Computed values

With r²SCAN, we obtain for the magnesium palladium zinc germanide Mg2PdZnGe2 (space group P-4m2) a magnetic moment of 0.00 μB per formula unit.
With HSE, we obtain for intermetallic SrGa2Sn4 (space group Cm) a net magnetic moment of 0.00 μB/formula unit.
Calculations on LaPtGa3 (space group I4mm) with r²SCAN yield a total magnetic moment per formula unit of 0.00 μB.
With r2SCAN+rVV10, we obtain for intermetallic Ta3Ga2 (space group P4/mbm) a magnetic moment of 0.00 μB/formula unit.
Calculations on intermetallic Mn2CuGa (space group F-43m) with GGA-PBEsol yield a total magnetization of 0.30 μB per formula unit.
Calculations on intermetallic La3Zn2Sn2 (space group Immm) with GGA-PBEsol yield a magnetic moment of 0.00 μB per formula unit.
With HSE, we obtain for Sr3Fe2O4Cl2 (space group I4/mmm) (remark: other calculations of this phase find no net moment) a net magnetic moment of 8.00 μB/formula unit.
With r²SCAN, we obtain for intermetallic SrIr2Al2 (space group P4/nmm) a total spin moment of 0.00 μB/formula unit.
With r²SCAN, we obtain for the barium strontium iron oxide BaSrFe2O6 (space group P63mc) a magnetic moment of 0.00 μB per formula unit.
Calculations on RbBaCrO4 (space group Ama2) with r2SCAN+U yield a total magnetic moment of 1.00 μB/formula unit.
Calculations on intermetallic BaSr3Ni4 (space group P3m1) with r²SCAN (remark: the magnetic order is undecided) yield a net magnetic moment of 0.02 μB/formula unit.
Calculations on SrBeB2C (space group Pnma) with r²SCAN yield a magnetic moment per formula unit of 0.00 μB.